r2SCAN+U run on NiAs2O6 in #162 finished: net magnetic moment = 0.00 μB/formula unit